First-principles data

Lu2 O5 Zr1 in #63 by r2SCAN meta-GGA => depth of the electron polaron state below the conduction band minimum 1.22 eV, EST (electron) 0.21 eV, E_CBM − E_level for an electron self-trapped on zirconium 1.22 eV
K2 O8 S2 Sn1 in #166 by r2SCAN meta-GGA => depth of the electron polaron state below the conduction band minimum 2.63 eV, EST (electron) 1.26 eV